DFT results

Within r²SCAN, YMgCo4 in F-43m, #216 is found to have a conventional cell volume (Z = 4) of 345.8 Å³ and a volume per atom of 14.41 Å³.